Calculated properties

r²SCAN+rVV10 gives non-crystalline Hf0.82Mg0.1La0.08O1.86 (remark: a learned potential made the glass) a mean Z*_Hf of 4.94 e, a mean Z*_La of 4.37 e, a mean Z*_Mg of 2.18 e and a mean Z*_O of -2.48 e.

r²SCAN+rVV10 gives non-crystalline Zn0.5Ga0.27Si0.17Ge0.06O1.36 (remark: a learned potential made the glass) a mean Z*_Ga of 2.90 e, a mean Z*_Ge of 3.33 e, a mean Z*_O of -1.90 e, a mean Z*_Si of 3.18 e and a mean Z*_Zn of 2.11 e.